According to DFT-r2SCAN, trigonal AgZnIrF6 [P-31c] has a highest polar LO phonon frequency of 527 cm-1. At the DFT-r2SCAN level, rhombohedral CoNiGe2Si2 [R3m] (+2% (0001) biaxial strain) shows a unit cell dimension a of 3.942 angstrom, a lattice constant c of 18.84 angstrom, a crystal density of 6.271 g/cm³, an average nearest-neighbour interatomic distance of 2.321 angstrom, a minimum distance from Si to its nearest neighbors of 2.246 angstrom and a longest Si–neighbour distance in the first coordination sphere of 2.405 angstrom. According to PBEsol0, trigonal MgCd2Zn3Se6 [P3m1] has a theoretical largest spacing between adjacent energy levels near the Fermi level of 2.546 eV and a theoretical energy gap between occupied and unoccupied states of 2.546 eV. According to DFT-r2SCAN, triclinic C8H15N3O2S [P-1] has a r2SCAN Eg w/o SOC of 3.32 eV. At the DFT-r2SCAN level, cubic Be3ZnSe4 [P-43m] (under 7.5 GPa) shows a frequency of the lowest Γ-point optical mode (negative values denote imaginary frequencies) of 103.5 cm-1. At the r²SCAN+SOC level, conduction-band electrons in tetragonal CsAuBr3 perovskite (remark: The undoped crystal's own electrons and holes change the coefficient by 10 μV/K or more up to 10¹⁹ per cm³ at 600 K and up to 10¹⁹ at 900 K, and the second set's often at heavier doping and lower temperature too. Those values hang on the gap, and on giving electrons and holes the same relaxation time. r2SCAN usually makes a gap too narrow. HSE06 gives these bands a gap of 0.72 eV) shows a maximum PF/τ at 300 K of 20 ×10¹⁰ W/(m K² s), a maximum PF/τ at 600 K of 34 ×10¹⁰ W/(m K² s) and a maximum PF/τ at 900 K of 45 ×10¹⁰ W/(m K² s). According to DFT-r2SCAN, monoclinic NdSmO2(O2) [Cm] (remark: 4f levels left out) has an E_above_hull of 2 meV per atom and a crystal density of 6.98 g/cm³. At the r²SCAN+rVV10 level, monoclinic La4SiAsSe2 [P2/m] shows an ε2^inter(3 eV) of 7.6 and an ε2^inter(5 eV) of 7.7. According to r²SCAN+rVV10, NbSe2(0001) on hexagonal Si3N4(10-10) (remark: this method failed a lab check: work of separation) has an interface separation energy of 0.81 J/m^2. At the r²SCAN+SOC level, orthorhombic Ba2Cd2In [Immm] shows an E_f of -0.42 eV/atom. At the OFR2 level, tetragonal CaMgAu2 [P4/mmm] shows a cell volume per atom of 20.0 Å³/atom. At the MACE-MPA-0 (machine-learned potential) level, rhombohedral Zr2SbS [R3m] shows a frequency of the lowest Γ-point optical mode (negative values denote imaginary frequencies) of 116.9 cm-1. According to DFT-r2SCAN, cubic IrRhZnAl [F-43m] (-0.8% (110) biaxial strain) has a crystal density of 12.19 g/cm³, an average nearest-neighbour interatomic distance of 2.565 angstrom, a minimum distance from Al to its nearest neighbors of 2.564 angstrom, a longest Al–neighbour distance in the first coordination sphere of 2.592 angstrom and an ε⊥ (normal to the (110) plane) of 0.590 %. At the MACE-MPA-0 (machine-learned potential) level, ScAgAl [P-6m2] shows a frequency of the lowest Γ-point optical mode (negative values denote imaginary frequencies) of 105.2 cm-1. According to BEEF-vdW, SrGeCl6 [Fm-3m] has an E_f of -1.38 eV/atom. At the r²SCAN+U level, tetragonal KVCl2F [P4/mmm] shows a minimum V–F interatomic distance of 2.04 angstrom, a minimum V–Cl interatomic distance of 2.53 angstrom and a minimum K–Cl interatomic distance of 3.25 angstrom.